Calculations on monoclinic bismuth indium sulfide (Bi<sub>2</sub>In<sub>4</sub>S<sub>9</sub>) in P2<sub>1</sub>/m with a search for surface states (r2SCAN+rVV10) yield a calculated energy depth to which empty surface states extend into the bandgap of 1.15 eV, a calculated extent of occupied surface states into the band gap of 0.00 eV and a calculated portion of the bandgap spanned by surface states of 1.15 eV.